Simulation summary

NiGeO3 (R-3) by r²SCAN+U → high-frequency edge of the phonon DOS 727 1/cm, highest zone-centre LO frequency 710 1/cm, DOS-weighted average phonon frequency ω_av 405 1/cm, Θ_D from the first moment of the phonon DOS 777 K, widest phononic band gap 14 1/cm, E_ZPE 75.3 meV/atom